crystal; space group; functional; result
orthorhombic LiBaMg; Imma; r2SCAN; cell volume V (12 atoms) 417.8 Å³
cubic Au₃Cu; Pm-3m; EAM (force field); cell volume V (4 atoms) 61.21 Å³
hexagonal Pt₂Si (diplatinum silicide); P-62m; PBEsol; cell volume V (9 atoms) 129.3 Å³
AlB2-type molybdenum diboride; -; WC; "cell volume V 25.99 Å³; number of atoms in the cell 3; volume per atom 8.662 Å³"
orthorhombic Y₂PCl₂F; Pmmm; PBEsol; cell volume V (Z = 1) 146.3 Å³
monoclinic Fr₂AmB₂O₇; C2/c; r2SCAN; "cell volume V 861.1 Å³; number of atoms in the cell 48; volume per atom 17.94 Å³"
trigonal ordered InSe₀.₅S₀.₅; P-3m1; MACE-MPA-0+D3(BJ) (machine-learned potential); "cell volume V 230.4 Å³; number of atoms in the cell 8"
monoclinic Mn₂PSe; C2; r2SCAN+rVV10; cell volume V (Z = 4) 351.5 Å³
Mn4Al4Si3Ge; I4mm; PBEsol; "cell volume V 331.6 Å³; number of formula units Z 2; volume per atom 13.82 Å³"
monoclinic SrSnP; P2₁/m; HSE06; "cell volume V 168.6 Å³; number of atoms in the cell 6"
cubic perovskite strontium zirconium trioxide; -; PET-OMAD-S (machine-learned potential); "cell volume V 70.34 Å³; number of formula units Z 1"
monoclinic Al₆N₅As; Cm; PET-OMat-S (machine-learned potential); "cell volume V (24 atoms) 294.5 Å³; volume per atom 12.27 Å³"